DFT results

| Compound | Space group | System | Functional | Largest displacement magnitude among host-lattice atoms [Å] |
|---|---|---|---|---|
| SiO2 | Pna21 | neutral O interstitial, 24-atom cell | PBE | 1.183 |